Q: What does r²SCAN give for tetragonal Cr2Ba2OSe2F2 [I4/mmm, tetragonal]?
A: The maximum integrated spin magnetization within an atomic sphere is 3.03 μB, the splitting between spin-up and spin-down bands averaged over the top 1 eV of filled states is 0.113 eV, the average spin splitting in the lowest 1 eV of unoccupied states is 0.38 eV, the max. current spin polarization P_max is 10 % and the stabilization energy of the best altermagnetic state over the best competing magnetic state is 0.0 meV per magnetic atom.

Task: estimate the r²SCAN result for a tetragonal Sc4GeTe3(101) slab [I4/mmm, tetragonal] (half a layer of ScTe termination above Te).
Answer: average surface stress (fxx + fyy)/2 (positive in tension) 1.2 N/m

Task: estimate the r²SCAN result for monoclinic Sr2LiSiO4F [P2_1/m, monoclinic] (at 300 K).
Answer: lattice thermal conductivity κL of an individual 100 nm crystallite along the a axis 1.2 W m⁻¹ K⁻¹, b-axis lattice thermal conductivity of a single 100 nm grain 1.6 W m⁻¹ K⁻¹ and intragrain lattice thermal conductivity along c for a grain size of 100 nm 1.4 W m⁻¹ K⁻¹

Task: estimate the r²SCAN result for cubic NpKB12 [Fm-3m, cubic].
Answer: magnitude of the Np spin magnetic moment with spin-orbit coupling 3.58 μB